With DFT (r2SCAN), we obtain for TiMoAs2 [P-3m1] a reflectance at 450 nm of 47 %, a reflectance at 550 nm of 54 %, a reflectance at 633 nm of 56 % and a reflectance at 650 nm of 57 %.
With DFT (r2SCAN), we obtain for TiTa4Ir5 [P4/mmm] a reflectance at 450 nm of 56 %, a reflectance at 550 nm of 51 %, a reflectance at 633 nm of 46 % and a reflectance at 650 nm of 45 %.
With r²SCAN+rVV10, we obtain for La4PtSe2S [P2/m] a reflectance at 450 nm of 21 %, a reflectance at 550 nm of 14 %, a reflectance at 633 nm of 34 % and a reflectance at 650 nm of 37 %.
Calculations on Ba2MgAu6Al [R-3m] with DFT (r2SCAN) yield a reflectance at 450 nm of 58 %, a reflectance at 550 nm of 57 %, a reflectance at 633 nm of 59 % and a reflectance at 650 nm of 59 %.
With DFT (r2SCAN), we obtain for NbVFe4 [F-43m] a reflectance at 450 nm of 55 %, a reflectance at 550 nm of 58 %, a reflectance at 633 nm of 61 % and a reflectance at 650 nm of 62 %.
With DFT (r2SCAN), we obtain for Nb4Ni2N [Fd-3m] a reflectance at 450 nm of 51 %, a reflectance at 550 nm of 54 %, a reflectance at 633 nm of 55 % and a reflectance at 650 nm of 56 %.
With DFT (r2SCAN), we obtain for Sr2Pd3CuAl4 [P-4m2] a reflectance at 450 nm of 65 %, a reflectance at 550 nm of 75 %, a reflectance at 633 nm of 71 % and a reflectance at 650 nm of 71 %.
With DFT (r2SCAN), we obtain for ZrNbNiSi2 [C2/m] a reflectance at 450 nm of 44 %, a reflectance at 550 nm of 49 %, a reflectance at 633 nm of 49 % and a reflectance at 650 nm of 49 %.
Calculations on ScCoNiIn [F-43m] with DFT (r2SCAN) yield a reflectance at 450 nm of 42 %, a reflectance at 550 nm of 53 %, a reflectance at 633 nm of 50 % and a reflectance at 650 nm of 50 %.
Calculations on Y6Mg5Ag [Cmmm] with DFT (r2SCAN) yield a reflectance at 450 nm of 53 %, a reflectance at 550 nm of 52 %, a reflectance at 633 nm of 55 % and a reflectance at 650 nm of 55 %.
Calculations on La5PtTe4 [I4/mmm] with r²SCAN+rVV10 yield a reflectance at 450 nm of 25 %, a reflectance at 550 nm of 19 %, a reflectance at 633 nm of 20 % and a reflectance at 650 nm of 20 %.
With DFT (r2SCAN), we obtain for Ca2Pd3AuAs4 [P-4m2] a reflectance at 450 nm of 32 %, a reflectance at 550 nm of 46 %, a reflectance at 633 nm of 59 % and a reflectance at 650 nm of 62 %.